Simulation summary

When Mg₄Sb₂S (space group I4/mmm) is calculated with r2SCAN+SOC, the unit cell volume (14 atoms) is 333.4 Å³. When HgSe (space group P63/mmc) is calculated with PBE+D3(BJ), the unit cell volume is 94.88 Å³, the number of atoms in the cell is 4 and the volume per atom is 23.72 Å³. We ran r²SCAN on GaSb3N3As (space group P3m1) and found that its unit-cell volume is 161.6 Å³ and its number of atoms in the cell is 8. We ran r²SCAN on ZnTe (space group F-43m) and found that its volume of the unit cell is 228.4 Å³ and its number of atoms in the cell is 8.